Q: What does r2SCAN+rVV10 give for triclinic Hg3O12STe3 (space group P-1)?
A: The convex hull distance ΔE_hull is 13 meV/atom, the cohesive energy is 3.50 eV atom⁻¹, the calculated density is 6.83 g/cm^3 and the heat of formation with spin-orbit effects included is -1.008 eV atom⁻¹.

Q: What does HSE06 hybrid DFT give for tetragonal Li3N3U (space group I4mm)?
A: The volume per atom is 11.9 Å³/atom.

Task: estimate the r2SCAN with HSE06 band edges result for interstitial Cu in CaCu2O4 (space group I41/a).
Answer: ZPL energy for hole capture by the +1 charge state 1.32 eV, lattice relaxation energy for hole capture by the +1 charge state 0.16 eV, average phonon energy ⟨ħω⟩ for hole trapping at a defect of charge +1 47 meV, S (Huang–Rhys, lower bound) for h⁺ capture at q = +1 3.3, classical NMP hole-capture barrier (initial charge state +1) 2.14 eV and luminescence peak if a centre of charge +1 captures a hole radiatively 1.16 eV

Task: estimate the r2SCAN+rVV10 and r2SCAN result for tetragonal CuIn3P2Te2 (space group P-4m2).
Answer: position of the strongest infrared absorption band 296 cm^-1, integrated IR intensity (strongest peak) 1236 km/mol, total infrared absorption intensity 2156 km/mol and highest polar longitudinal optical phonon frequency 320 cm^-1